MgSiN2 [Cm] by DFT-PBEsol → unit-cell volume (16 atoms) 170.8 Å³, volume per atom 10.68 Å³
tetragonal CaSnN₂ [I4̄2d] by DFT-HSE06 → unit-cell volume 253.4 Å³, number of atoms in the cell 16
Pd4Zn2GaSn [P4/mmm] by r2SCAN+SOC → unit-cell volume (8 atoms) 120.5 Å³
MgHgS2 [P-4m2] by DFT-PBEsol → unit-cell volume (4 atoms) 95.31 Å³
triclinic ZnCdAl$_{2}$Cl$_{8}$ [P1] by rVV10 → unit-cell volume 313.4 Å³, number of formula units Z 1
half-Heusler ScNiBi [F-43m] by DFT-r2SCAN → unit-cell volume 240.8 Å³, number of formula units Z 4
Mg2Pt6B [Fm-3m] by DFT-PBEsol → unit-cell volume (36 atoms) 518.9 Å³
trigonal Zr$_{3}$Se$_{2}$Te$_{4}$ [P-3m1] by r2SCAN+D3(BJ) → unit-cell volume 260.7 Å³, number of formula units Z 1
thortveitite-type In2Ge2O7 [C2/m] by DFT-r2SCAN → unit-cell volume (Z = 2) 285.3 Å³, volume per atom 12.97 Å³
Ba2SnTiO6 [P4/mmm] by DFT-PBE → unit-cell volume (Z = 1) 138.2 Å³, volume per atom 13.82 Å³
tetragonal Al$_{4}$Ni$_{3}$Ag [P-4m2] by MACE-MPA-0 (machine-learned potential) → unit-cell volume 108.0 Å³, number of atoms in the cell 8
tetragonal Zn$_{2}$Cd$_{2}$S$_{3}$Se [P4/mmm] by DFT-r2SCAN → unit-cell volume 153.0 Å³, number of formula units Z 1
orthorhombic tin(IV) nitride [Pnma] by DFT-r2SCAN → unit-cell volume (Z = 4) 356.9 Å³
orthorhombic ZrTi$_{2}$O [Cmmm] by DFT-r2SCAN → unit-cell volume (Z = 2) 118.4 Å³
trigonal ZrSi$_{3}$C$_{4}$ [P3m1] by DFT-PBEsol → unit-cell volume (8 atoms) 93.64 Å³, volume per atom 11.71 Å³
rhombohedral Ca$_{2}$AuO$_{2}$Br [R-3m] by DFT-HSE06 → unit-cell volume (hexagonal axes, Z = 3) 359.9 Å³